crystal & symmetry & system & functional & remark & result \\
\hline
Cu2ZrTeSe2 & C2/m, no. 12 & valence-band holes & HSE06 + SOC & - & Seebeck coefficient (1e+18 cm⁻³ doping, 300 K) 411 μV/K; Seebeck coefficient (1e+19 cm⁻³ doping, 300 K) 221 μV/K; Seebeck coefficient (1e+20 cm⁻³ doping, 300 K) 63 μV/K \\
W2MoTe4Se2 & P3m1 & electrons & r2SCAN + SOC & The undoped crystal's own electrons and holes change the coefficient by 10 μV/K or more up to 10¹⁸ per cm³ at 300 K, up to 10¹⁹ at 600 K and up to 10²⁰ at 900 K, and the second set's often at heavier doping and lower temperature too. Those values hang on the gap, and on giving electrons and holes the same relaxation time. r2SCAN usually makes a gap too narrow. HSE06 gives these bands a gap of 0.38 eV & Seebeck coefficient (1e+18 cm⁻³ doping, 300 K) -382 μV/K; Seebeck coefficient (1e+19 cm⁻³ doping, 300 K) -264 μV/K; Seebeck coefficient (1e+20 cm⁻³ doping, 300 K) -80 μV/K; Seebeck coefficient (1e+21 cm⁻³ doping, 300 K) -30 μV/K \\
Ba2Zr3O8 & C2/m & holes & HSE06 + SOC & - & Seebeck coefficient (1e+18 cm⁻³ doping, 300 K) 749 μV/K; Seebeck coefficient (1e+19 cm⁻³ doping, 300 K) 551 μV/K; Seebeck coefficient (1e+20 cm⁻³ doping, 300 K) 354 μV/K; Seebeck coefficient (1e+21 cm⁻³ doping, 300 K) 168 μV/K \\
TbIrSi3 & I4mm & electrons & HSE06 & - & Seebeck coefficient (1e+18 cm⁻³ doping, 300 K) 3 μV/K; Seebeck coefficient (1e+19 cm⁻³ doping, 300 K) 3 μV/K; Seebeck coefficient (1e+20 cm⁻³ doping, 300 K) 3 μV/K; Seebeck coefficient (1e+21 cm⁻³ doping, 300 K) 3 μV/K \\
SbAsTeSe2 & R3m, no. 160 & CB electrons & r2SCAN + SOC & The undoped crystal's own electrons and holes change the coefficient by 10 μV/K or more up to 10¹⁹ per cm³ at 600 K and up to 10¹⁹ at 900 K, and the second set's often at heavier doping and lower temperature too. Those values hang on the gap, and on giving electrons and holes the same relaxation time. r2SCAN usually makes a gap too narrow. HSE06 gives these bands a gap of 0.32 eV & Seebeck coefficient (1e+18 cm⁻³ doping, 300 K) -222 μV/K; Seebeck coefficient (1e+19 cm⁻³ doping, 300 K) -100 μV/K; Seebeck coefficient (1e+20 cm⁻³ doping, 300 K) -69 μV/K \\
InGeSe & R-3m, no. 166 & CB electrons & HSE06 + SOC & - & Seebeck coefficient (1e+18 cm⁻³ doping, 300 K) -174 μV/K; Seebeck coefficient (1e+19 cm⁻³ doping, 300 K) -54 μV/K \\
Ba3Sr2Si2N6 & C2/c, no. 15 & valence-band holes & r2SCAN + SOC & - & Seebeck coefficient (1e+18 cm⁻³ doping, 300 K) 602 μV/K; Seebeck coefficient (1e+19 cm⁻³ doping, 300 K) 405 μV/K; Seebeck coefficient (1e+20 cm⁻³ doping, 300 K) 213 μV/K; Seebeck coefficient (1e+21 cm⁻³ doping, 300 K) 81 μV/K \\
lead hexafluorozirconate & Cmme, no. 67 & CB electrons & r2SCAN + SOC & - & Seebeck coefficient (1e+18 cm⁻³ doping, 300 K) -694 μV/K; Seebeck coefficient (1e+19 cm⁻³ doping, 300 K) -496 μV/K; Seebeck coefficient (1e+20 cm⁻³ doping, 300 K) -304 μV/K; Seebeck coefficient (1e+21 cm⁻³ doping, 300 K) -130 μV/K \\
YSi3N5 & P2_12_12_1, no. 19 & valence-band holes & HSE06 + SOC & - & Seebeck coefficient (1e+18 cm⁻³ doping, 300 K) 717 μV/K; Seebeck coefficient (1e+19 cm⁻³ doping, 300 K) 519 μV/K; Seebeck coefficient (1e+20 cm⁻³ doping, 300 K) 321 μV/K; Seebeck coefficient (1e+21 cm⁻³ doping, 300 K) 129 μV/K \\
Al4GeS7 & Pmn2_1, no. 31 & CB electrons & r2SCAN + SOC & - & Seebeck coefficient (1e+18 cm⁻³ doping, 300 K) -566 μV/K; Seebeck coefficient (1e+19 cm⁻³ doping, 300 K) -370 μV/K; Seebeck coefficient (1e+20 cm⁻³ doping, 300 K) -193 μV/K; Seebeck coefficient (1e+21 cm⁻³ doping, 300 K) -75 μV/K \\
LaBi5O9 & Cm, no. 8 & valence-band holes & HSE06 + SOC & - & Seebeck coefficient (1e+18 cm⁻³ doping, 300 K) 698 μV/K; Seebeck coefficient (1e+19 cm⁻³ doping, 300 K) 499 μV/K; Seebeck coefficient (1e+20 cm⁻³ doping, 300 K) 299 μV/K; Seebeck coefficient (1e+21 cm⁻³ doping, 300 K) 81 μV/K \\
Mg2ZnWN4 & I-42m, no. 121 & valence-band holes & r2SCAN + SOC & - & Seebeck coefficient (1e+18 cm⁻³ doping, 300 K) 666 μV/K; Seebeck coefficient (1e+19 cm⁻³ doping, 300 K) 469 μV/K; Seebeck coefficient (1e+20 cm⁻³ doping, 300 K) 282 μV/K; Seebeck coefficient (1e+21 cm⁻³ doping, 300 K) 124 μV/K \\
Zr3SiO8 & I-42m, no. 121 & CB electrons & HSE06 + SOC & - & Seebeck coefficient (1e+18 cm⁻³ doping, 300 K) -634 μV/K; Seebeck coefficient (1e+19 cm⁻³ doping, 300 K) -436 μV/K; Seebeck coefficient (1e+20 cm⁻³ doping, 300 K) -247 μV/K; Seebeck coefficient (1e+21 cm⁻³ doping, 300 K) -112 μV/K \\
La2SiO4(CN2) & P-1, no. 2 & CB electrons & r2SCAN + SOC & The electrons are so heavy that they may hop rather than move in bands, which the calculation assumes & Seebeck coefficient (1e+18 cm⁻³ doping, 300 K) -762 μV/K; Seebeck coefficient (1e+19 cm⁻³ doping, 300 K) -564 μV/K; Seebeck coefficient (1e+20 cm⁻³ doping, 300 K) -365 μV/K; Seebeck coefficient (1e+21 cm⁻³ doping, 300 K) -166 μV/K \\
K6MgO4 & P6_3mc, no. 186 & valence-band holes & r2SCAN + SOC & - & Seebeck coefficient (1e+18 cm⁻³ doping, 300 K) 650 μV/K; Seebeck coefficient (1e+19 cm⁻³ doping, 300 K) 452 μV/K; Seebeck coefficient (1e+20 cm⁻³ doping, 300 K) 257 μV/K; Seebeck coefficient (1e+21 cm⁻³ doping, 300 K) 81 μV/K \\
NiAs-type magnesium telluride & P6_3/mmc, no. 194 & valence-band holes & r2SCAN + SOC & The undoped crystal's own electrons and holes change the coefficient by 10 μV/K or more up to 10¹⁸ per cm³ at 900 K, and the second set's often at heavier doping and lower temperature too. Those values hang on the gap, and on giving electrons and holes the same relaxation time. r2SCAN usually makes a gap too narrow. HSE06 gives these bands a gap of 1.24 eV & Seebeck coefficient (1e+18 cm⁻³ doping, 300 K) 480 μV/K; Seebeck coefficient (1e+19 cm⁻³ doping, 300 K) 287 μV/K; Seebeck coefficient (1e+20 cm⁻³ doping, 300 K) 128 μV/K; Seebeck coefficient (1e+21 cm⁻³ doping, 300 K) 41 μV/K \\
BaSe2F10 & C2/c, no. 15 & valence-band holes & HSE06 + SOC & - & Seebeck coefficient (1e+18 cm⁻³ doping, 300 K) 754 μV/K; Seebeck coefficient (1e+19 cm⁻³ doping, 300 K) 556 μV/K; Seebeck coefficient (1e+20 cm⁻³ doping, 300 K) 359 μV/K; Seebeck coefficient (1e+21 cm⁻³ doping, 300 K) 166 μV/K \\
In2AlN3 & Cmc2_1, no. 36 & valence-band holes & r2SCAN + SOC & - & Seebeck coefficient (1e+18 cm⁻³ doping, 300 K) 637 μV/K; Seebeck coefficient (1e+19 cm⁻³ doping, 300 K) 440 μV/K; Seebeck coefficient (1e+20 cm⁻³ doping, 300 K) 252 μV/K; Seebeck coefficient (1e+21 cm⁻³ doping, 300 K) 104 μV/K \\
GaAlTe3 & Cc, no. 9 & CB electrons & HSE06 + SOC & - & Seebeck coefficient (1e+18 cm⁻³ doping, 300 K) -384 μV/K; Seebeck coefficient (1e+19 cm⁻³ doping, 300 K) -195 μV/K; Seebeck coefficient (1e+20 cm⁻³ doping, 300 K) -66 μV/K; Seebeck coefficient (1e+21 cm⁻³ doping, 300 K) -30 μV/K \\
NaLi3Si6 & Pnma, no. 62 & valence-band holes & HSE06 + SOC & - & Seebeck coefficient (1e+18 cm⁻³ doping, 300 K) 427 μV/K; Seebeck coefficient (1e+19 cm⁻³ doping, 300 K) 233 μV/K; Seebeck coefficient (1e+20 cm⁻³ doping, 300 K) 80 μV/K \\
KC3O5N4H & P-1, no. 2 & CB electrons & HSE06 + SOC & The electrons are so heavy that they may hop rather than move in bands, which the calculation assumes & Seebeck coefficient (1e+18 cm⁻³ doping, 300 K) -749 μV/K; Seebeck coefficient (1e+19 cm⁻³ doping, 300 K) -550 μV/K; Seebeck coefficient (1e+20 cm⁻³ doping, 300 K) -352 μV/K; Seebeck coefficient (1e+21 cm⁻³ doping, 300 K) -157 μV/K \\
Sn2P2Se6 & P21/c & electrons & HSE06 + SOC & - & Seebeck coefficient (1e+18 cm⁻³ doping, 300 K) -523 μV/K; Seebeck coefficient (1e+19 cm⁻³ doping, 300 K) -325 μV/K; Seebeck coefficient (1e+20 cm⁻³ doping, 300 K) -131 μV/K; Seebeck coefficient (1e+21 cm⁻³ doping, 300 K) -24 μV/K \\
antimony trisulfide & P2_1/m, no. 11 & CB electrons & r2SCAN + SOC & The undoped crystal's own electrons and holes change the coefficient by 10 μV/K or more up to 10¹⁸ per cm³ at 900 K, and the second set's often at heavier doping and lower temperature too. Those values hang on the gap, and on giving electrons and holes the same relaxation time. r2SCAN usually makes a gap too narrow & Seebeck coefficient (1e+18 cm⁻³ doping, 300 K) -495 μV/K; Seebeck coefficient (1e+19 cm⁻³ doping, 300 K) -301 μV/K; Seebeck coefficient (1e+20 cm⁻³ doping, 300 K) -132 μV/K; Seebeck coefficient (1e+21 cm⁻³ doping, 300 K) -40 μV/K \\
CaMg3O4 & Cmmm, no. 65 & CB electrons & r2SCAN + SOC & - & Seebeck coefficient (1e+18 cm⁻³ doping, 300 K) -364 μV/K; Seebeck coefficient (1e+19 cm⁻³ doping, 300 K) -178 μV/K; Seebeck coefficient (1e+20 cm⁻³ doping, 300 K) -52 μV/K \\